At the r²SCAN level, Li4Sr3Ge2N6 [C2/m] (at 300 K) shows a lattice thermal conductivity of 2.5 W/(m K), an isotopically pure lattice thermal conductivity of 2.5 W/(m K), a lattice thermal conductivity in 100 nm grains of 2.0 W/(m K), a lattice thermal diffusivity of 1.0 mm²/s, an isochoric heat capacity of 2.48 MJ/(m³ K) and a heat capacity weighted anharmonic linewidth percent of frequency of 3.1.